Computed values

Task: estimate the r2SCAN result for BaPd in P63/mmc.
Answer: mean atomic volume 31.1 Å3/atom

Task: estimate the HSE06 result for Cs3TeF8 in I-42m.
Answer: calculated VBM–CBM gap 1.42 eV

Task: estimate the r2SCAN result for palladium tin telluride (Pd8SnTe2) in C2/m.
Answer: DOS at the Fermi level (SOC included) 0.36 per eV per atom

Q: What does r2SCAN give for the Zr-Au-Zn compound ZrAu2Zn in Pmmn?
A: The intraband plasma frequency is 5.12 eV, the rms Fermi velocity ⟨v_F²⟩^(1/2) is 6.85 ×10⁵ m/s, the ρλ is 13.4 ×10⁻¹⁶ Ω m², the minimum plasma frequency is 4.88 eV, the max. plasma freq. is 5.29 eV and the product of resistivity and electron mean free path along the most favourable axis is 13.0 ×10⁻¹⁶ Ω m².